Simulation summary

[r2SCAN+rVV10 with HSE06 band edges] cubic CaO(100)/cubic Sc₂O₃(100) heterostructure: ΔEv (CaO relative to Sc₂O₃) = 0.693 eV, ΔEc (CaO relative to Sc₂O₃) = 0.319 eV
[r2SCAN+rVV10 with dielectric-dependent hybrid r2SCAN band edges] tetragonal InGaAs₂(112) [zincblende (110)]/tetragonal AgInS₂(110) heterostructure, fit 2 (remark: not checked against measurements): ΔEv (InGaAs₂ relative to AgInS₂) = 1.07 eV, ΔEc (InGaAs₂ relative to AgInS₂) = -0.10 eV
[r2SCAN+rVV10 with HSE06 band edges] orthorhombic SrHfO₃(001)/orthorhombic Sr₂Nb₂O₇(010) heterostructure: ΔEv (SrHfO₃ relative to Sr₂Nb₂O₇) = 0.280 eV, ΔEc (SrHfO₃ relative to Sr₂Nb₂O₇) = 1.97 eV
[r2SCAN+rVV10 with HSE06 band edges] Pnma Ca2Si(100) on P42/mnm SnO2(110): ΔEv (Ca₂Si relative to SnO₂) = 3.43 eV, ΔEc (Ca₂Si relative to SnO₂) = 1.26 eV
[r2SCAN+rVV10 with HSE06 band edges] rhombohedral Sr₃P₂O₈(0001)/cubic AlP(110) heterostructure: ΔEv (Sr₃P₂O₈ relative to AlP) = 0.288 eV, ΔEc (Sr₃P₂O₈ relative to AlP) = 5.56 eV
[r2SCAN+rVV10 with HSE06 band edges] cubic ZnS(110)/orthorhombic MoO₃(100) heterostructure: ΔEv (ZnS relative to MoO₃) = 2.64 eV, ΔEc (ZnS relative to MoO₃) = 2.84 eV
[r2SCAN+rVV10 with HSE06 band edges] cubic KTaO₃(110)/half-Heusler HoNiSb(110) heterostructure (remark: 4f levels left out): ΔEv (KTaO₃ relative to HoNiSb) = -3.69 eV, ΔEc (KTaO₃ relative to HoNiSb) = -0.670 eV
[r2SCAN+rVV10 with HSE06 band edges] cubic AlP(111)A/tetragonal TeO₂(110) heterostructure: ΔEv (AlP relative to TeO₂) = 1.34 eV, ΔEc (AlP relative to TeO₂) = -0.522 eV
[r2SCAN+rVV10 with HSE06 band edges] β-YSF(0001)/rhombohedral CdCl₂(0001) heterostructure: ΔEv (YSF relative to CdCl₂) = 1.81 eV, ΔEc (YSF relative to CdCl₂) = 0.481 eV
[r2SCAN+rVV10 with HSE06 band edges] R-3m CdCN2(01-12) on F-43m ZnS(100): ΔEv (CdCN₂ relative to ZnS) = -0.302 eV, ΔEc (CdCN₂ relative to ZnS) = -0.108 eV
[r2SCAN+rVV10] chalcopyrite AgGaTe₂(101)/chalcopyrite AgAlTe₂(101) heterostructure, fit 2 (remark: not checked against measurements): ΔEv (AgGaTe₂ relative to AgAlTe₂) = 0.23 eV, ΔEc (AgGaTe₂ relative to AgAlTe₂) = -0.73 eV
[r2SCAN+rVV10 with HSE06 band edges] orthorhombic Ca₂Sn(100)/orthorhombic Sr₂Si(100) heterostructure: ΔEv (Ca₂Sn relative to Sr₂Si) = 0.64 eV, ΔEc (Ca₂Sn relative to Sr₂Si) = 0.22 eV
[r2SCAN+rVV10 with HSE06 band edges] orthorhombic CaTiO₃(010)/cubic AlP(100) heterostructure, fit 2: ΔEv (CaTiO₃ relative to AlP) = -2.71 eV, ΔEc (CaTiO₃ relative to AlP) = -1.05 eV
[r2SCAN+rVV10 with HSE06 band edges] orthorhombic ZnGeN₂(010)/monoclinic ScAl₃N₄(010) [wurtzite (11-20)] heterostructure: ΔEv (ZnGeN₂ relative to ScAl₃N₄) = 0.742 eV, ΔEc (ZnGeN₂ relative to ScAl₃N₄) = -1.03 eV
[r2SCAN+rVV10 with HSE06 band edges] orthorhombic HfGeTe₄(010)/cubic AlP(110) heterostructure: ΔEv (HfGeTe₄ relative to AlP) = 0.97 eV, ΔEc (HfGeTe₄ relative to AlP) = -0.64 eV
[r2SCAN+rVV10 with HSE06 band edges] R-3m CdCN2(01-12) on Fm-3m PbSe(110): ΔEv (CdCN₂ relative to PbSe) = -1.10 eV